DFT results

| formula | space group | case | theory | result |
|---|---|---|---|---|
| NaMn(CN)3 | R-3 | - | r2SCAN | elastic constant C<sub>11</sub> 49.5 GPa; elastic constant C<sub>12</sub> 20.9 GPa; elastic constant C<sub>13</sub> 30.0 GPa; elastic constant C<sub>33</sub> 56.8 GPa; elastic constant C<sub>44</sub> 21.2 GPa; elastic constant C<sub>14</sub> -6.4 GPa |
| V<sub>6</sub>Cr<sub>2</sub>Mo<sub>3</sub>In | Immm | at 3 GPa | SCAN+rVV10 | electronic DOS in a window of about ±0.4 eV centered on the Fermi energy 0.753 states/eV per atom |